Compound	Symmetry	Functional	Remark	Magnetic moment [μB/formula unit]
rhombohedral cuprous ferrite	-	r2SCAN+rVV10	in its own antiferromagnetic order	0.00
VNbO4	#115	LDA	another spin order may be lower	1.95
Cu2BeSiTe4	#7	r2SCAN	-	0.00
TaCoNiGa	#131	r2SCAN	doubtful; another spin order may be lower	1.22
Ni6MnO7	#166	r2SCAN+U	-	0.00
FeRh2In	#166	mBEEF	not the ground state	0.00
SrMg3Be4Si8P16	#81	LAK	-	0.00
Ca2Ag2Be15	R-3m	r2SCAN	-	0.00
LiBa2ScSi2	#115	r2SCAN+rVV10	-	0.00
Rb3ScNp2O9	#164	r2SCAN	-	0.00
Cs2Bi2Fe2O7	#164	r2SCAN	-	0.00
CuGePS	#29	r2SCAN	-	0.00
BaFe2Ga2O7	#15	PBE+U	-	0.00
potassium chromite (KCrO2)	#194	r2SCAN+rVV10	-	0.00
Na7CuF9	#1	r2SCAN	the magnetic order is undecided	1.00
sodium chromium disulfide (NaCrS2)	#164	r2SCAN+rVV10	-	0.00